[RPBE] Ni3TeO6 in R3: total magnetic moment = 2.0 μB per formula unit
[r²SCAN] MgZn15Ge16P32 in I-4: total magnetic moment = 0.00 μB per formula unit
[r²SCAN] Ag3SiS4 in Pmn2_1: total magnetic moment = 0.00 μB per formula unit
[HSE12] Fe6CoNi2Si3 in Imm2 (remark: another spin order may be lower): total magnetic moment = 17.00 μB per formula unit
[PBEsol] Co4NiCu2 in C2/m (remark: another spin order may be lower): total magnetic moment = 7.03 μB per formula unit
[r2SCAN+rVV10] TlSnSbSe3 in P63: total magnetic moment = 0.00 μB per formula unit
[r²SCAN] KGdZn6V16O48 in P1 (remark: the magnetic order is undecided): total magnetic moment = 7.00 μB per formula unit
[r2SCAN+rVV10] TlCaIBr2 in Pnma: total magnetic moment = 0.00 μB per formula unit
[r²SCAN] Co2PdAl3 in P-3m1 (remark: another spin order may be lower): total magnetic moment = 1.67 μB per formula unit
[r2SCAN+rVV10] Ba2PdO2Cl2 in I4/mmm: total magnetic moment = 0.00 μB per formula unit
[PBE+U] Ca5Fe4NO13 in Pm (remark: another spin order may be lower): total magnetic moment = 0.99 μB per formula unit
[HSE06] LiSi2P3 in Cc: total magnetic moment = 0.00 μB per formula unit
[LDA] HfAu2 in I4/mmm: total magnetic moment = 0.00 μB per formula unit
[sX-LDA] VClBr3 in Pmn21 (remark: another spin order may be lower): total magnetic moment = 1.0 μB per formula unit
[r²SCAN] HfV3Bi2 in Cmcm (remark: doubtful; another spin order may be lower): total magnetic moment = 0.86 μB per formula unit
[PBE] LaCoSn in P4/nmm: total magnetic moment = 0.79 μB per formula unit
[r2SCAN+rVV10] CdCoSe2 in P-4m2 (remark: not the ground state): total magnetic moment = 3.0 μB per formula unit
[r²SCAN] D0a TiCu3: total magnetic moment = 0.00 μB per formula unit
[r2SCAN+rVV10] Sr4BiAsO in I4mm: total magnetic moment = 0.00 μB per formula unit
[r²SCAN] ZrNb6Zn in P4mm: total magnetic moment = 0.00 μB per formula unit
[r²SCAN] Ti4TaCo5 in P4/mmm: total magnetic moment = 4.56 μB per formula unit
[r2SCAN+rVV10] Tl2Cu3Pd2PtO8 in C2/c: total magnetic moment = 0.00 μB per formula unit
[PBE] Cu4Be3B3S10 in C2: total magnetic moment = 0.71 μB per formula unit
[HSE06] 1T-VSe2 in P-3m1: total magnetic moment = 1.21 μB per formula unit
[r2SCANh] PbTiO3 in P6_3mc: total magnetic moment = 0.00 μB per formula unit
[r²SCAN] NiPt3Ga in Cmcm: total magnetic moment = 1.18 μB per formula unit
[r2SCANh] TiTeO4 in Pna2_1: total magnetic moment = 0.00 μB per formula unit
[r2SCAN+rVV10] CsSrGaH6 in F-43m: total magnetic moment = 0.00 μB per formula unit
[r²SCAN] YTi2In4 in I4/mmm: total magnetic moment = 0.00 μB per formula unit
[r²SCAN] Ti4Ta2Ge5 in Ibam: total magnetic moment = 0.00 μB per formula unit
[r²SCAN] Hf2ReCu in Fm-3m: total magnetic moment = 0.00 μB per formula unit
[r²SCAN] Ac3V2N6 in I4/mmm: total magnetic moment = 0.00 μB per formula unit